Computed values

ordered Cs0.5Rb2.5O in Amm2, No. 38
functional: r²SCAN+rVV10
ηQ(Cs): 0.37
ηQ(O): 0.10